Na2Hf2Bi2O (sodium hafnium bismuth oxide) (I4/mmm, tetragonal) was studied in r²SCAN, where its net moment equals 0.00 μB/formula unit.
the Ho-Mg-Cu-Zn compound HoMgCu2Zn2 (Imm2, orthorhombic) was studied in r²SCAN (remark: 4f moments left out), where its magnetic moment equals 0.00 μB/formula unit.
CeRu3Si2 (cerium ruthenium silicide) (P6/mmm, hexagonal) was studied in GGA-PBE, where its total magnetic moment per formula unit equals 0.00 μB.
delta-tantalum nitride was studied in r²SCAN, where its net magnetic moment equals 0.00 μB/formula unit.
Within r2SCAN+rVV10, In3SbS4 (P-4m2, tetragonal) is found to have a magnetic moment per formula unit of 0.00 μB.
Within r²SCAN, Zr3Ni4As4 (zirconium nickel arsenide) (Pm, monoclinic) is found to have a magnetic moment per formula unit of 0.00 μB.
Within r²SCAN, CuAsS (Imm2, orthorhombic) is found to have a total magnetic moment per formula unit of 0.00 μB.
Within r2SCANh, beryllium selenide (BeSe) (C2/m, monoclinic) is found to have a magnetic moment of 0.00 μB per formula unit.
Within r2SCAN+rVV10, Zn2Rb2SbAs (Pmmn, orthorhombic) is found to have a magnetic moment of 0.00 μB/formula unit.
VSn4S8Se2 (P3m1) was studied in r²SCAN (remark: another spin order may be lower), where its total moment μ_tot equals 1.02 μB per formula unit.
Within r2SCAN+U+rVV10, CoTeO4 (P21/c) is found to have a magnetic moment of 0.00 μB per formula unit.
TiIn (Pmma) was studied in r²SCAN, where its total moment μ_tot equals 0.00 μB per formula unit.
Within DFT-LDA, NiFeSb (F-43m) (remark: not the ground state) is found to have a magnetic moment of 3.47 μB/formula unit.
Within r2SCAN+rVV10, KGeAs (P63mc) is found to have a net magnetic moment of 0.00 μB/formula unit.
Within r²SCAN, Rh2TlPb (Fm-3m) (remark: the magnetic order is undecided) is found to have a M_tot per f.u. of 0.55 μ_B.
Within r2SCAN+rVV10, α-KHF2 (I4/mcm) is found to have a total magnetic moment of 0.00 μB/formula unit.